Computed values

[r²SCAN+U+rVV10] Cr(NH3)4(OH)Cl2·2H2O (No. 2): magnetisation μ0M = 0.15 T
[r2SCAN meta-GGA] BaSCNCl (No. 11): computed Eg^dir = 4.64 eV
[r²SCAN+U+rVV10] Mo2MnF12(001) surface (No. 2), F-terminated, with F and F beneath: surface relaxation Δz of the outer F atoms (relative to the slab center, outward positive) = 0.01 angstrom
[HSEsol] MgZn15Be16Te32 (I-4m2): net magnetic moment μ = 0.0 Bohr magnetons per atom
[r²SCAN+rVV10] ZnCd4Se5 (No. 160), evaluated at temperature T = 300 K: Λ_median of heat-carrying phonons = 79 nm, median velocity of the phonons responsible for heat conduction = 1.7 km s⁻¹, median relaxation time τ of the heat carriers = 32 ps
[DFT (PBEsol)] Pt4Ti3Si4 (No. 12), tin substitutional on silicon (next to 6 Pt and 3 Ti), 1 of 12 replaced: ΔE_sub = 1.8 eV
[r²SCAN+rVV10] AuNaRbAs (No. 11): energy offset between the first and second valence bands = 0.01 eV
[HSE06 hybrid DFT] Cd3MgTeS3 (No. 156): computed Eg^dir = 0.92 eV, computed electronic band gap Eg with SOC included = 0.61 eV
[r2SCAN meta-GGA] Zr2Mg2C (No. 166): reflectivity at 450 nm = 57 %, reflectivity at 550 nm = 67 %, reflectivity at 633 nm = 74 %, reflectivity at 650 nm = 74 %
[r2SCAN meta-GGA] CdLa2BaO5 (No. 140): mean Bader effective charge QB of Ba = 1.56 e, mean Bader effective charge QB of La = 2.07 e, mean Bader effective charge QB of Cd = 1.11 e, mean Bader effective charge QB of O = -1.36 e
[r²SCAN+rVV10 shifted to the HSE06 gap] Pb2RbCs2Cl7 (No. 139): long-wavelength limit of the optical refractive index n∞ = 1.83, clamped-ion dielectric permittivity ε(∞) = 3.35, refractive index at a wavelength of 589 nm = 1.91, optical anisotropy Δn in the long-wavelength limit = 0.021, birefringence at a wavelength of 589 nm = 0.043, Vd = 14
[r2SCAN meta-GGA] ZnNi3Sc2 (No. 194): partial DOS of Sc 3d states at EF per eV and Sc atom = 0.62, partial DOS of Ni 3d states at EF per eV and Ni atom = 0.43, partial DOS of Zn 3d states at EF per eV and Zn atom = 0.015
[r²SCAN+U] NiGeWO6 (No. 60): E_f = -1.8 eV atom⁻¹
[HSE06 + SOC] InHg2AgS4 (No. 8): Seebeck coefficient α (undoped, direction of maximum σ, T = 600 K) = -231 μV/K, Seebeck coefficient α (undoped, direction of maximum σ, T = 900 K) = -155 μV/K, undoped Seebeck coefficient along the second-best conducting direction at 600 K = -578 μV/K, undoped Seebeck coefficient along the second-best conducting direction at 900 K = -398 μV/K, thermopower S at 600 K (undoped, direction of third-highest electrical conductivity) = -548 μV/K, thermopower S at 900 K (undoped, direction of third-highest electrical conductivity) = -380 μV/K
[r²SCAN+rVV10] amorphous Al0.94Zr0.06O1.27N0.17 (remark: a learned potential made the glass): mass density (ρ) = 3.33 g/cm³
[r2SCAN meta-GGA] Pd3Ir2 (No. 166): Im ε_inter at ħω = 0.5 eV = 166, Im ε_inter at ħω = 0.75 eV = 131, Im ε_inter at ħω = 1 eV = 97, Im ε_inter at ħω = 1.25 eV = 49, Im ε_inter at ħω = 1.5 eV = 34, Im ε_inter at ħω = 2 eV = 24